Simulation summary

Crystal & Space group & Theory & Result \\
\hline
Tl4Mg3F10 & I4/mmm & r2SCAN & volume of the unit cell 500.8 Å³; number of atoms in the cell 34 \\
tetragonal hafnium dioxide & - & PBE0 & unit cell volume (6 atoms) 66.36 Å³ \\